According to Boltzmann equation in PET-MAD, on a structure that the potential relaxed and DFT didn't, Cu5AgO3 (space group No. 164) (temperature: 300) has a mean lattice thermal conductivity at 300 K by the Boltzmann equation in a learned potential of 1.71 W/(m K), a lattice thermal conductivity in its best direction at 300 K by the Boltzmann equation in a learned potential of 1.96 W/(m K), a lattice thermal conductivity in its worst direction at 300 K by the Boltzmann equation in a learned potential of 1.58 W/(m K), a ratio of the best direction's lattice thermal conductivity to the worst's at 300 K by the Boltzmann equation in a learned potential of 1.24, a mean lattice thermal conductivity with one isotope of each element at 300 K by the Boltzmann equation in a learned potential of 1.74 W/(m K) and a mean width of the phonons, as a share of their frequency, at 300 K by the Boltzmann equation in a learned potential of 3.54 %.
At the Boltzmann equation in PET-OMat, on a structure that the potential relaxed and DFT didn't level, MoAlO3 (space group No. 194) (temperature: 300) shows a mean lattice thermal conductivity at 300 K by the Boltzmann equation in a learned potential of 53.59 W/(m K), a lattice thermal conductivity in its best direction at 300 K by the Boltzmann equation in a learned potential of 66.44 W/(m K), a lattice thermal conductivity in its worst direction at 300 K by the Boltzmann equation in a learned potential of 27.88 W/(m K), a ratio of the best direction's lattice thermal conductivity to the worst's at 300 K by the Boltzmann equation in a learned potential of 2.38, a mean lattice thermal conductivity with one isotope of each element at 300 K by the Boltzmann equation in a learned potential of 58.01 W/(m K) and a mean width of the phonons, as a share of their frequency, at 300 K by the Boltzmann equation in a learned potential of 0.46 %.
At the Boltzmann equation in PET-MAD, on a structure that the potential relaxed and DFT didn't level, Ir7SnCuBi4Se11 (space group No. 146) (temperature: 300) shows a mean lattice thermal conductivity at 300 K by the Boltzmann equation in a learned potential of 0.84 W/(m K), a lattice thermal conductivity in its best direction at 300 K by the Boltzmann equation in a learned potential of 1.03 W/(m K), a lattice thermal conductivity in its worst direction at 300 K by the Boltzmann equation in a learned potential of 0.74 W/(m K), a ratio of the best direction's lattice thermal conductivity to the worst's at 300 K by the Boltzmann equation in a learned potential of 1.39, a mean lattice thermal conductivity with one isotope of each element at 300 K by the Boltzmann equation in a learned potential of 0.85 W/(m K) and a mean width of the phonons, as a share of their frequency, at 300 K by the Boltzmann equation in a learned potential of 4.47 %.
At the Boltzmann equation in PET-MAD, on a structure that the potential relaxed and DFT didn't level, YBO3 (space group R-3c) (temperature: 300) shows a mean lattice thermal conductivity at 300 K by the Boltzmann equation in a learned potential of 6.90 W/(m K), a lattice thermal conductivity in its best direction at 300 K by the Boltzmann equation in a learned potential of 7.31 W/(m K), a lattice thermal conductivity in its worst direction at 300 K by the Boltzmann equation in a learned potential of 6.70 W/(m K), a ratio of the best direction's lattice thermal conductivity to the worst's at 300 K by the Boltzmann equation in a learned potential of 1.09, a mean lattice thermal conductivity with one isotope of each element at 300 K by the Boltzmann equation in a learned potential of 6.99 W/(m K) and a mean width of the phonons, as a share of their frequency, at 300 K by the Boltzmann equation in a learned potential of 1.89 %.
At the Boltzmann equation in PET-MAD, on a structure that the potential relaxed and DFT didn't level, Pt2GeP2Se (space group No. 7) (temperature: 300) shows a mean lattice thermal conductivity at 300 K by the Boltzmann equation in a learned potential of 24.82 W/(m K), a lattice thermal conductivity in its best direction at 300 K by the Boltzmann equation in a learned potential of 26.82 W/(m K), a lattice thermal conductivity in its worst direction at 300 K by the Boltzmann equation in a learned potential of 23.54 W/(m K), a ratio of the best direction's lattice thermal conductivity to the worst's at 300 K by the Boltzmann equation in a learned potential of 1.14, a mean lattice thermal conductivity with one isotope of each element at 300 K by the Boltzmann equation in a learned potential of 25.41 W/(m K) and a mean width of the phonons, as a share of their frequency, at 300 K by the Boltzmann equation in a learned potential of 0.33 %.